At the r2SCAN+rVV10 level, tetragonal La₅PdSe₄ in I4/mmm shows a wavelength (dip in reflectance) of 410 nm and a reflectance (dip in reflectance) of 21 %.